Calculated properties

crystal  system  method  thermoelectric power at 300 K and a carrier density of 1e+18 cm⁻³ [μV K⁻¹]  thermoelectric power at 300 K and a carrier density of 1e+19 cm⁻³ [μV K⁻¹]  thermoelectric power at 300 K and a carrier density of 1e+20 cm⁻³ [μV K⁻¹]
α-trizinc diphosphate  conduction electrons  r2SCAN + SOC  -392  -202  -64